Simulation summary

We ran r2SCAN+rVV10 on triclinic C$_{36}$H$_{34}$CoN$_2$O$_6$ (P-1, no. 2) and found that its elastic constant C$_{45}$ is 5.9 GPa, its elastic constant C$_{46}$ is -2.2 GPa and its elastic constant C$_{56}$ is -1.6 GPa.

We ran PBEsol on cubic scandium zirconium nitride ScZr$_3$N (Pm-3m, no. 221) and found that its enthalpy of formation is -0.79 eV per atom.